DFT (r2SCAN) gives tetragonal BaMnNb₄O₈ (space group P4/m) a conventional cell volume (Z = 1) of 176.1 Å³ and a volume per atom of 12.58 Å³.
MACE-MPA-0 (machine-learned potential) predicts that monoclinic MnCoNi₁₀ (space group C2/m) has a conventional cell volume (Z = 2) of 266.4 Å³.
DFT (LDA) predicts that triclinic C₆H₂Al₂Cl₂O₄ (space group P1̄) has a conventional cell volume (16 atoms) of 188.8 Å³.
SOGGA predicts that cubic TiTaMo₄ (space group F4̄3m) has a conventional cell volume of 395.1 Å³ and a number of formula units Z of 4.
DFT (PBE) gives rhombohedral TiWGe (space group R3m) a conventional cell volume (hexagonal axes) of 147.4 Å³ and a number of formula units Z of 3.
DFT (PBEsol) gives monoclinic HfTaMoPb (space group C2/m) a conventional cell volume (Z = 4) of 332.0 Å³ and a volume per atom of 20.75 Å³.
HSEsol gives tetragonal Cu₄Ge (space group I4/m) a conventional cell volume (10 atoms) of 120.7 Å³.
r2SCAN+rVV10 gives TiNbCo6 (space group P4/mmm) (remark: doubtful) a conventional cell volume (8 atoms) of 95.20 Å³.
HSE12s+SOC predicts that orthorhombic CaPdAuAl₂ (space group Fmm2) has a conventional cell volume of 394.8 Å³, a number of atoms in the cell of 20 and a volume per atom of 19.74 Å³.
PET-OMat-S (machine-learned potential) predicts that wurtzite GaSb (space group P6₃mc) has a conventional cell volume of 120.1 Å³, a number of formula units Z of 2 and a volume per atom of 30.03 Å³.
DFT (PBEsol) gives gray antimony (Sb) a conventional cell volume (hexagonal axes, 6 atoms) of 178.9 Å³.
HSE06+D3 predicts that trigonal LaSiTe₃ (space group P3̄1m) has a conventional cell volume (10 atoms) of 372.7 Å³.
AM05 gives orthorhombic GeTiO₄ (space group Pmmm) a conventional cell volume of 120.9 Å³, a number of formula units Z of 2 and a volume per atom of 10.07 Å³.
DFT (PBEsol) gives tetragonal LaYP₂ (space group P4/mmm) a conventional cell volume (4 atoms) of 97.68 Å³.
r2SCAN+rVV10 predicts that monoclinic B₃ON₂F (space group Cc) has a conventional cell volume of 275.5 Å³, a number of atoms in the cell of 28 and a volume per atom of 9.840 Å³.
r2SCAN+rVV10 gives orthorhombic NaAgNpSe₃ (space group Cmcm) a conventional cell volume of 599.3 Å³ and a number of formula units Z of 4.
hybrid DFT (HSE06) gives Rb2KNaCu2As2 (space group Pm) a conventional cell volume of 230.5 Å³ and a number of formula units Z of 1.
vdW-DF2 gives tetragonal Li₄CaN₂ (space group I4₁/amd) a conventional cell volume of 368.2 Å³ and a number of atoms in the cell of 28.
r2SCAN+rVV10 predicts that SrAl2Se4 (space group I-4) has a conventional cell volume (14 atoms) of 380.0 Å³.
DFT (r2SCAN) gives tetragonal CsMgTaO₄ (space group I4̄) a conventional cell volume of 309.4 Å³ and a number of formula units Z of 2.
DFT (PBEsol) gives orthorhombic MgIrZn (space group Imma) a conventional cell volume (Z = 4) of 186.2 Å³.
DFT (r2SCAN) predicts that cubic RaSrCaFeS₆ (space group F4̄3m) has a conventional cell volume (Z = 4) of 957.7 Å³ and a volume per atom of 23.94 Å³.
DFT (r2SCAN) predicts that tetragonal AlHf₂TaO₈ (space group I4̄) has a conventional cell volume (Z = 2) of 250.2 Å³ and a volume per atom of 10.42 Å³.
DFT (LDA) predicts that cubic Y₃NpH₈ (space group Pm3̄m) (remark: not the ground state) has a conventional cell volume (Z = 1) of 134.3 Å³.